Simulation summary

PBEsol+U+V (U and V by linear response) run on TcWNa2O6 (P21/c), element: Tc finished: maximum local magnetic moment (PBEsol+U+V) = 1.60 μ_B